Task: estimate the r2SCAN meta-GGA result for Hg2Pd2O7 (Fd-3m).
Answer: computed energy band gap 0.0 eV

Task: estimate the r2SCAN meta-GGA result for CaZn4Ga3 (P4/mmm).
Answer: number of 3d electrons per zinc atom in filled states 10, Zn 3d-band center vs. EF (occupied states) -7.54 eV, number of 4s electrons per gallium atom in filled states 1.5, Ga 4s-band center vs. EF (occupied states) -6.74 eV, number of 4p electrons per gallium atom in filled states 3.3 and Ga 4p-band center vs. EF (occupied states) -2.80 eV

Q: What does r2SCAN meta-GGA give for intermetallic Hf₈MnPd₃ (P4/mmm, no. 123)?
A: The D(EF) is 0.69 per eV per atom.

Task: estimate the HSE06 hybrid DFT result for Cs2KHS2O8 (C2/m).
Answer: ρ 3.320 g/cc, mean nearest-neighbor separation 1.745 Å, unit-cell parameter a 10.84 Å, lattice parameter b 5.918 Å, c 8.612 Å and ∠(a, c) of the conventional cell 115.6 degrees